How well do first-principles methods describe Re3As7 (Im-3m)?

Heat capacity at 300 K. Calculations give 239 J/(K mol Re3As7) with PBEsol, quasi-harmonic to first order, at constant pressure, with the electrons' part, if any. Experiment gives 248.64 J/(mol K) (heat capacity, single crystal, 298.15 K).